Calculated properties

CoFeO2 (space group C2/m) | PBE+U | volumetric mass density 5.89 g/cm³
HfNbN2 (space group P-6m2, hexagonal) | PET-OMAD-S (machine-learned potential) | frequency of the lowest Γ-point optical mode (negative values denote imaginary frequencies) 137.2 cm^-1
Na2Sn2S3 (space group C2/m, monoclinic) | a calculation of effective masses (r²SCAN on HSE06+D3's structure, without spin-orbit coupling) | effective hole mass m_h* along the direction of smallest mass 0.51 m₀ | largest principal effective mass of holes 2.62 m₀ | vertical energy spacing from the valence band edge to the next band below 1.15 eV | minimum energy separation to the next conduction band for states near the CBM 1.02 eV | minimum splitting between the top two valence bands near the VBM 0.61 eV | energy separation between the CBM and the opposite-spin conduction band edge 0.00 eV
CeFeNi4 (space group Cmmm, orthorhombic) | r²SCAN | formation energy -0.26 eV atom⁻¹